Crystal  Space group  Theory  Result
Pd-In compound Pd<sub>2</sub>In<sub>3</sub>  P-3m1  DFT-r2SCAN  Drude plasma frequency 5.75 eV; RMS Fermi velocity 9.73 ×10⁵ m/s; resistivity–mean free path product (ρλ) 14.9 ×10⁻¹⁶ Ω m²; minimum unscreened plasma frequency 4.75 eV; maximum plasma frequency 6.19 eV; ρλ product along the best axis 13.3 ×10⁻¹⁶ Ω m²
KCo<sub>2</sub>S<sub>2</sub> (potassium cobalt sulfide)  I4/mmm  DFT-r2SCAN  Drude plasma frequency 2.07 eV; RMS Fermi velocity 2.90 ×10⁵ m/s; resistivity–mean free path product (ρλ) 35.7 ×10⁻¹⁶ Ω m²; minimum unscreened plasma frequency 0.08 eV; maximum plasma frequency 2.54 eV; ρλ product along the best axis 23.8 ×10⁻¹⁶ Ω m²
GeTe<sub>8</sub>V<sub>4</sub>  F-43m  r2SCAN+rVV10  Drude plasma frequency 1.55 eV; RMS Fermi velocity 1.43 ×10⁵ m/s; resistivity–mean free path product (ρλ) 56.7 ×10⁻¹⁶ Ω m²; current spin polarisation P -45 %
CSbTi<sub>2</sub>  R-3m  DFT-r2SCAN  Drude plasma frequency 5.41 eV; RMS Fermi velocity 4.76 ×10⁵ m/s; resistivity–mean free path product (ρλ) 8.71 ×10⁻¹⁶ Ω m²; minimum unscreened plasma frequency 3.52 eV; maximum plasma frequency 6.15 eV; ρλ product along the best axis 6.89 ×10⁻¹⁶ Ω m²
Ca-In-Ga compound Ca<sub>3</sub>InGa<sub>3</sub>  C2/m  DFT-r2SCAN  Drude plasma frequency 2.92 eV; RMS Fermi velocity 4.20 ×10⁵ m/s; resistivity–mean free path product (ρλ) 25.6 ×10⁻¹⁶ Ω m²; minimum unscreened plasma frequency 2.46 eV; maximum plasma frequency 3.60 eV; ρλ product along the best axis 17.2 ×10⁻¹⁶ Ω m²
LaMg6Ag6  Immm  DFT-r2SCAN  Drude plasma frequency 3.99 eV; RMS Fermi velocity 4.90 ×10⁵ m/s; resistivity–mean free path product (ρλ) 16.6 ×10⁻¹⁶ Ω m²; minimum unscreened plasma frequency 3.94 eV; maximum plasma frequency 4.05 eV; ρλ product along the best axis 15.9 ×10⁻¹⁶ Ω m²
Sr-Ca-Sn compound SrCaSn  P6<sub>3</sub>/mmc  DFT-r2SCAN  Drude plasma frequency 1.35 eV; RMS Fermi velocity 5.30 ×10⁵ m/s; resistivity–mean free path product (ρλ) 148 ×10⁻¹⁶ Ω m²; minimum unscreened plasma frequency 1.29 eV; maximum plasma frequency 1.46 eV; ρλ product along the best axis 138 ×10⁻¹⁶ Ω m²
Sr-Sn compound SrSn  Pnma  DFT-r2SCAN  Drude plasma frequency 2.06 eV; RMS Fermi velocity 4.36 ×10⁵ m/s; resistivity–mean free path product (ρλ) 55.7 ×10⁻¹⁶ Ω m²; minimum unscreened plasma frequency 1.53 eV; maximum plasma frequency 2.31 eV; ρλ product along the best axis 45.1 ×10⁻¹⁶ Ω m²
Mg-Ag-Zn compound MgAg<sub>7</sub>Zn<sub>4</sub>  P-1  DFT-r2SCAN  Drude plasma frequency 7.08 eV; RMS Fermi velocity 11.5 ×10⁵ m/s; resistivity–mean free path product (ρλ) 12.0 ×10⁻¹⁶ Ω m²; minimum unscreened plasma frequency 6.46 eV; maximum plasma frequency 7.75 eV; ρλ product along the best axis 10.5 ×10⁻¹⁶ Ω m²
ZrNiSn  P63mc  DFT-r2SCAN  Drude plasma frequency 1.46 eV; RMS Fermi velocity 2.88 ×10⁵ m/s; resistivity–mean free path product (ρλ) 85.6 ×10⁻¹⁶ Ω m²; minimum unscreened plasma frequency 1.06 eV; maximum plasma frequency 1.62 eV; ρλ product along the best axis 76.5 ×10⁻¹⁶ Ω m²
Mg-Al-Sn compound Mg<sub>3</sub>AlSn<sub>2</sub>  Cmmm  DFT-r2SCAN  Drude plasma frequency 8.26 eV; RMS Fermi velocity 12.4 ×10⁵ m/s; resistivity–mean free path product (ρλ) 9.23 ×10⁻¹⁶ Ω m²; minimum unscreened plasma frequency 7.45 eV; maximum plasma frequency 8.82 eV; ρλ product along the best axis 8.37 ×10⁻¹⁶ Ω m²
Mg-Pd-Au compound MgPd<sub>3</sub>Au<sub>12</sub>  P4/mmm  DFT-r2SCAN  Drude plasma frequency 6.31 eV; RMS Fermi velocity 8.94 ×10⁵ m/s; resistivity–mean free path product (ρλ) 11.9 ×10⁻¹⁶ Ω m²; minimum unscreened plasma frequency 6.25 eV; maximum plasma frequency 6.34 eV; ρλ product along the best axis 11.8 ×10⁻¹⁶ Ω m²
Pd5Cu4Al  P4/mmm  DFT-r2SCAN  Drude plasma frequency 5.12 eV; RMS Fermi velocity 7.50 ×10⁵ m/s; resistivity–mean free path product (ρλ) 14.8 ×10⁻¹⁶ Ω m²; minimum unscreened plasma frequency 4.88 eV; maximum plasma frequency 5.23 eV; ρλ product along the best axis 13.5 ×10⁻¹⁶ Ω m²
chromium germanium carbide MAX phase  P6<sub>3</sub>/mmc  DFT-r2SCAN  Drude plasma frequency 3.44 eV; RMS Fermi velocity 2.74 ×10⁵ m/s; resistivity–mean free path product (ρλ) 13.4 ×10⁻¹⁶ Ω m²; minimum unscreened plasma frequency 3.06 eV; maximum plasma frequency 3.61 eV; ρλ product along the best axis 11.3 ×10⁻¹⁶ Ω m²
La-Pt-Au-Zn compound La<sub>2</sub>PtAuZn<sub>4</sub>  Amm2  DFT-r2SCAN  Drude plasma frequency 3.72 eV; RMS Fermi velocity 4.60 ×10⁵ m/s; resistivity–mean free path product (ρλ) 17.5 ×10⁻¹⁶ Ω m²; minimum unscreened plasma frequency 3.07 eV; maximum plasma frequency 4.27 eV; ρλ product along the best axis 14.4 ×10⁻¹⁶ Ω m²
Rh<sub>2</sub>Se<sub>3</sub> (rhodium selenide)  Pbcn  DFT-r2SCAN  Drude plasma frequency 0.62 eV; RMS Fermi velocity 2.17 ×10⁵ m/s; resistivity–mean free path product (ρλ) 292 ×10⁻¹⁶ Ω m²; minimum unscreened plasma frequency 0.52 eV; maximum plasma frequency 0.73 eV; ρλ product along the best axis 230 ×10⁻¹⁶ Ω m²
Nb12Rh3Ir  Pmmm  DFT-r2SCAN  Drude plasma frequency 3.76 eV; RMS Fermi velocity 4.16 ×10⁵ m/s; resistivity–mean free path product (ρλ) 15.3 ×10⁻¹⁶ Ω m²; minimum unscreened plasma frequency 3.72 eV; maximum plasma frequency 3.80 eV; ρλ product along the best axis 15.0 ×10⁻¹⁶ Ω m²
L12 LaTl3  Pm-3m  DFT-r2SCAN  Drude plasma frequency 5.58 eV; RMS Fermi velocity 7.91 ×10⁵ m/s; resistivity–mean free path product (ρλ) 13.5 ×10⁻¹⁶ Ω m²
Al<sub>2</sub>CoIr<sub>2</sub>MnV<sub>2</sub>  P-4m2  DFT-r2SCAN  Drude plasma frequency 3.25 eV; RMS Fermi velocity 3.34 ×10⁵ m/s; resistivity–mean free path product (ρλ) 16.2 ×10⁻¹⁶ Ω m²; minimum unscreened plasma frequency 3.06 eV; maximum plasma frequency 3.34 eV; ρλ product along the best axis 15.1 ×10⁻¹⁶ Ω m²
Nb6MnRu  I4/mmm  DFT-r2SCAN  Drude plasma frequency 4.18 eV; RMS Fermi velocity 4.25 ×10⁵ m/s; resistivity–mean free path product (ρλ) 13.2 ×10⁻¹⁶ Ω m²; minimum unscreened plasma frequency 2.89 eV; maximum plasma frequency 4.69 eV; ρλ product along the best axis 10.7 ×10⁻¹⁶ Ω m²
Sc2Ni2Ge  Immm  DFT-r2SCAN  Drude plasma frequency 4.15 eV; RMS Fermi velocity 3.89 ×10⁵ m/s; resistivity–mean free path product (ρλ) 12.1 ×10⁻¹⁶ Ω m²; minimum unscreened plasma frequency 2.44 eV; maximum plasma frequency 5.06 eV; ρλ product along the best axis 8.79 ×10⁻¹⁶ Ω m²
FIn<sub>2</sub>La<sub>6</sub>N  Fm-3m  r2SCAN+rVV10  Drude plasma frequency 3.04 eV; RMS Fermi velocity 4.21 ×10⁵ m/s; resistivity–mean free path product (ρλ) 23.5 ×10⁻¹⁶ Ω m²
Rh-Cu compound Rh<sub>4</sub>Cu<sub>3</sub>  I4/mmm  DFT-r2SCAN  Drude plasma frequency 4.99 eV; RMS Fermi velocity 3.41 ×10⁵ m/s; resistivity–mean free path product (ρλ) 7.79 ×10⁻¹⁶ Ω m²; minimum unscreened plasma frequency 4.45 eV; maximum plasma frequency 5.23 eV; ρλ product along the best axis 6.90 ×10⁻¹⁶ Ω m²
Tl3Sc2PaS6  C2/m  r2SCAN+rVV10  Drude plasma frequency 2.04 eV; RMS Fermi velocity 3.45 ×10⁵ m/s; resistivity–mean free path product (ρλ) 42.9 ×10⁻¹⁶ Ω m²; minimum unscreened plasma frequency 1.16 eV; maximum plasma frequency 2.41 eV; ρλ product along the best axis 31.0 ×10⁻¹⁶ Ω m²